Computed values

According to GGA-PBEsol, a Cd₄HgTe₅(100) slab in I4̄m2 (9.2 Å thick layer) has a valence band maximum below the vacuum level of 5.19 eV. At the r²SCAN+rVV10 with HSE06 band edges level, the point defect Tm_Cd in Ag₂CdSiTeSe₃ in Cm (remark: 4f levels left out) shows a (0/+) level relative to the valence band maximum of 1.19 eV and a (0/+) level's depth below the conduction band minimum of 0.02 eV. At the PET-OMat-S (machine-learned potential) level, Cs₂TeO₄ in I4/mmm (remark: without LO-TO splitting) shows a highest optical phonon frequency at Γ of 690 cm^-1. According to r²SCAN, V₂Ru₅Rh in I4/mmm has a volume per atom of 13.4 Å3/atom.